* rhombohedral lanthanum silver oxide LaAgO2 (space group R-3m), (11-20) slab, 3.8 Å slab: HSE06@PBE E_vac − E_VBM 5.58 eV
* monoclinic thallium silver copper sulfide Tl2AgCuS2 (space group P2/m): optB86b-vdW density 7.41 g cm⁻³